Calculated properties

According to PET-OMAD-S (machine-learned potential), Ti5CN4 [R-3m] has a unit cell volume (hexagonal axes, 30 atoms) of 281.8 Å³.

At the r2SCAN level, Cr6C5N [P-62m] shows a unit cell volume (Z = 1) of 97.44 Å³ and a volume per atom of 8.120 Å³.

At the PBE level, Li2BaSi (lithium barium silicide) [Pmmn] shows a unit cell volume of 197.4 Å³ and a number of formula units Z of 2.

At the PBEsol level, Sc4Zn intermetallic [I4/mmm] shows a unit cell volume of 215.6 Å³, a number of atoms in the cell of 10 and a volume per atom of 21.56 Å³.

According to r2SCAN, Ba2Pt3ZnGa4 intermetallic [P-4m2] has a unit cell volume (Z = 1) of 212.2 Å³.

At the MACE-MPA-0 (machine-learned potential) level, ZrSiO4 [P2] shows a unit cell volume of 348.6 Å³ and a number of atoms in the cell of 18.

According to LDA, Sr2H2BrCl [P4mm] has a unit cell volume of 113.8 Å³, a number of formula units Z of 1 and a volume per atom of 18.97 Å³.

According to r2SCAN, Ti2GaGeSbTe [P-4m2] has a unit cell volume of 230.9 Å³ and a number of atoms in the cell of 12.

At the r2SCAN level, CrSi2N4 [P6_3/mmc] shows a unit cell volume (Z = 2) of 139.0 Å³.

According to MACE-MPA-0+D3(BJ) (machine-learned potential), SbSeBr [P3m1] has a unit cell volume of 91.54 Å³ and a number of formula units Z of 1.

According to r2SCAN, AgTiF5 (silver titanium fluoride) [C2] has a unit cell volume of 439.6 Å³ and a number of formula units Z of 4.

At the LDA level, Au3Bi3In2Sn intermetallic [P3m1] shows a unit cell volume of 229.1 Å³, a number of formula units Z of 1 and a volume per atom of 25.45 Å³.

At the GFN1-xTB (tight binding) level, In4P2AsSb [P3m1] shows a unit cell volume of 229.3 Å³ and a number of formula units Z of 1.

According to r2SCAN, RbKNb2O6 [P4mm] has a unit cell volume (10 atoms) of 134.0 Å³.

According to r2SCAN, KLiSi2 (potassium lithium silicide) [I4_1/acd] has a unit cell volume of 1839 Å³ and a number of atoms in the cell of 64.

At the PBEsol level, CsNaLiSb (cesium sodium lithium antimonide) [R3m] shows a unit cell volume (hexagonal axes, Z = 3) of 444.0 Å³.